First-principles data

According to PBE, Ca₂TiSnO₆ (I4/m) has a unit-cell volume of 244.0 Å³ and a number of atoms in the cell of 20. According to r²SCAN+U, LiCuV₂O₆ (R3) has a unit cell volume (hexagonal axes, 30 atoms) of 295.2 Å³. According to vdW-DF3-opt2, IrCu2Al3 (Cmmm) has a unit cell volume of 158.4 Å³ and a number of atoms in the cell of 12. According to HSE06, BaMgAg₂Zn (Imm2) has a unit cell volume of 254.5 Å³ and a number of atoms in the cell of 10.